Simulation summary

Crystal & Space group & Case & Functional & Result \\
\hline
wolframite-type MnMoO4 & P2/c & - & r2SCAN+U with independent particles and r2SCAN+U's gap & spread of the onset of absorption between polarisations 0.15 eV; electronic permittivity by independent particles 6.94; absorption coefficient at 589 nm 8.59 per μm; limiting solar efficiency of a film 100 nm thick 18.7 % \\
PbFCl-type CaBrF & P4/nmm & gap: HSE06, wavelength: 589, thickness: 500 & r2SCAN with independent particles and HSE06's gap & spread of the onset of absorption between polarisations 0.19 eV; absorption coefficient at 589 nm 0.00 per μm; limiting solar efficiency of a film 500 nm thick 0.0 %; electronic permittivity by independent particles 3.10; Abbe number 44.0 \\